First-principles data

Formula & Symmetry & Method & Remark & Result \\
\hline
In₄SSeTe₂ & P3m1, trigonal & PBE+D3(BJ) & - & unit-cell volume 250.9 Å³; number of formula units Z 1 \\
AgAu₅ & P1̄, triclinic & hybrid DFT (HSE06) & - & unit cell volume (6 atoms) 105.3 Å³ \\
AlCoCu & F4̄3m, cubic & DFT (LDA) & doubtful & cell volume 158.4 Å³; number of formula units Z 4; volume per atom 13.20 Å³ \\
Ti2IrSi2 & Immm & HSEsol & - & unit cell volume (Z = 2) 143.2 Å³ \\
FeGe₃Ta₄ & I4/mcm, tetragonal & DFT (PBE) & - & volume of the conventional unit cell 509.8 Å³; number of atoms in the cell 32 \\
F₆NiW & R3̄, rhombohedral & MACE-MPA-0 (machine-learned potential) & - & unit-cell volume (hexagonal axes, 24 atoms) 345.4 Å³ \\
chalcopyrite As₂CdSn & I4̄2d, tetragonal & DFT (r2SCAN) & - & volume of the unit cell 454.4 Å³; number of atoms in the cell 16 \\
Ba5SrIn2O2 & I4/mmm & r2SCAN+rVV10 & - & unit cell volume 636.2 Å³; number of formula units Z 2; volume per atom 31.81 Å³ \\
CoNiSi₂ & Pmc2₁, orthorhombic & SevenNet-0 (machine-learned potential) & - & unit cell volume 95.63 Å³; number of formula units Z 2 \\
GaNbRhRu & F4̄3m, cubic & DFT (LDA) & - & volume of the unit cell (16 atoms) 227.5 Å³; volume per atom 14.22 Å³ \\
AuK & Cmcm, orthorhombic & DFT (PBE) & - & unit cell volume 271.7 Å³; number of atoms in the cell 8 \\
O₆Pb₂TiZr & Pmm2, orthorhombic & SevenNet-l3i5 (machine-learned potential) & - & unit-cell volume (10 atoms) 144.7 Å³ \\
Cd₃HgS₃Se & P3m1, trigonal & DFT (r2SCAN) & - & unit cell volume 211.1 Å³; number of formula units Z 1; volume per atom 26.38 Å³ \\
Ni₂Si₂Yb & I4/mmm, tetragonal & DFT (PBEsol) & - & unit-cell volume 146.1 Å³; number of formula units Z 2 \\
Au₈MgPd₂ & Immm, orthorhombic & DFT (r2SCAN) & - & volume of the unit cell 387.4 Å³; number of atoms in the cell 22; volume per atom 17.61 Å³ \\
Pb₇S₆Se & C2/m, monoclinic & CHGNet 0.3.0 (machine-learned potential) & - & unit-cell volume 773.3 Å³; number of formula units Z 2 \\